Simulation summary

At the AK13 level, PbZnSSe in P63mc, #186 shows an orientationally averaged electronic relative permittivity εr,∞ of 5.709 and a polarization-averaged long-wavelength refractive index of 2.389.